First-principles data

Within r²SCAN+rVV10, RbCaNpBr6 in P-31c is found to have a total magnetization per formula unit of 4.00 Bohr magnetons.
Rb2CuRhBr6 in Fm-3m was studied in r²SCAN+rVV10, where its total magnetization per formula unit equals 0.00 Bohr magnetons.
Within DFT-HSE06, LiZnBO3 in P1 is found to have a total magnetization per formula unit of 0.00 Bohr magnetons.
Cd2BP5 in I-4 was studied in DFT-PBE, where its total magnetization per formula unit equals 0.00 Bohr magnetons.
Within DFT-r2SCAN, Sr4Mn2V2O9 in Fmmm (remark: another spin order may be lower) is found to have a total magnetization per formula unit of 5.54 Bohr magnetons.
Within DFT-r2SCAN, Fr3AuSn4 in Pmmn is found to have a total magnetization per formula unit of 0.00 Bohr magnetons.
ZrGeTe3Se in C2/m was studied in r²SCAN+rVV10, where its total magnetization per formula unit equals 0.00 Bohr magnetons.
Within r²SCAN+rVV10, Sc2OTe2 in I4/mmm is found to have a total magnetization per formula unit of 0.00 Bohr magnetons.
Within DFT-r2SCAN, Cs6Cu3MnTa2Se4S8 in Fddd (remark: the magnetic order is undecided) is found to have a total magnetization per formula unit of 0.00 Bohr magnetons.
Within DFT-r2SCAN, alumotantite (AlTaO4) is found to have a total magnetization per formula unit of 0.00 Bohr magnetons.
scheelite-type YAsO4 was studied in DFT-r2SCAN, where its total magnetization per formula unit equals 0.00 Bohr magnetons.
Ba3Sr2Zn2Ga3Pb in P-6m2 was studied in DFT-r2SCAN, where its total magnetization per formula unit equals 0.00 Bohr magnetons.
Within DFT-r2SCAN, Ti4TaSi3 in I4/mcm is found to have a total magnetization per formula unit of 0.98 Bohr magnetons.
CoIrNi2Si4 in Pmm2 was studied in DFT-r2SCAN, where its total magnetization per formula unit equals 0.43 Bohr magnetons.
Within r²SCAN+D4, Ge2SeS in Pmc2_1 is found to have a total magnetization per formula unit of 0.00 Bohr magnetons.
Within r²SCAN+rVV10, Ba4Zr3TiO12 in P4/mmm is found to have a total magnetization per formula unit of 0.00 Bohr magnetons.
KRu4Ga2Al3 in P4/nmm was studied in r²SCAN+rVV10, where its total magnetization per formula unit equals 0.00 Bohr magnetons.
Mo6Mn6P7 in P-6 was studied in DFT-PBE (remark: other calculations of this phase find no net moment), where its total magnetization per formula unit equals 12.64 Bohr magnetons.
Within LAK, Mn3Sn in P6_3/mmc (remark: in its own antiferromagnetic order) is found to have a total magnetization per formula unit of 0.00 Bohr magnetons.
KBa3Cu3P3 in R3m was studied in r²SCAN+rVV10, where its total magnetization per formula unit equals 0.00 Bohr magnetons.
Within DFT-r2SCAN, AgInS2 in R-3m is found to have a total magnetization per formula unit of 0.00 Bohr magnetons.
CrCuSe4 in P2/m was studied in DFT-r2SCAN, where its total magnetization per formula unit equals 0.00 Bohr magnetons.
Within DFT-r2SCAN, Ga5Ge in Cmmm is found to have a total magnetization per formula unit of 0.00 Bohr magnetons.
Within r²SCAN+U, Fe7Ti3O15 in P-1 (remark: the magnetic order is undecided) is found to have a total magnetization per formula unit of 4.0 Bohr magnetons.
Within DFT-r2SCAN, Ti4Mn3Pt in Pmmm is found to have a total magnetization per formula unit of 0.87 Bohr magnetons.
Within r²SCAN+rVV10, CsCuHfTe3 in Cmcm is found to have a total magnetization per formula unit of 0.00 Bohr magnetons.
Li31Zr16N31 in P3m1 was studied in DFT-r2SCAN, where its total magnetization per formula unit equals 0.00 Bohr magnetons.
C14 ScMn2 was studied in rev-vdW-DF2 (remark: in its own antiferromagnetic order), where its total magnetization per formula unit equals 0.00 Bohr magnetons.
SrCaSi2P4 in I-4 was studied in DFT-r2SCAN, where its total magnetization per formula unit equals 0.00 Bohr magnetons.
Within DFT-r2SCAN, CsCoF3 in C2 (remark: another spin order may be lower) is found to have a total magnetization per formula unit of 3.0 Bohr magnetons.
Within DFT-r2SCAN, NaCuAs2O6 in R3 is found to have a total magnetization per formula unit of 0.00 Bohr magnetons.
Within r²SCAN+rVV10, UO2Cl in Pmma is found to have a total magnetization per formula unit of 0.00 Bohr magnetons.